Simulation summary

Crystal & Space group & Method & Unit cell volume (12 atoms) [Å³] & Volume per atom [Å³] \\
\hline
W5MoN6 & P-62m & r2SCAN & 122.0 & 10.17 \\